Calculated properties

With PBEsol+DMFT, we obtain for the (100) surface of tetragonal Pd3Ni in I4/mmm (3.8 Å thick film) an electronic specific heat coefficient of 44.20 mJ/(mol K²).
With PBEsol+DMFT, we obtain for tetragonal Pd5Al in P4/mmm an electronic specific heat coefficient of 11.442 mJ/(mol K²).
Calculations on trigonal BV2 in P-3m1 with PBEsol+DMFT yield an electronic specific heat coefficient of 6.357 mJ/(mol K²).
Calculations on monoclinic HfZrV2Se8 in P2/m with PBEsol+DMFT yield an electronic specific heat coefficient of 55.02 mJ/(mol K²).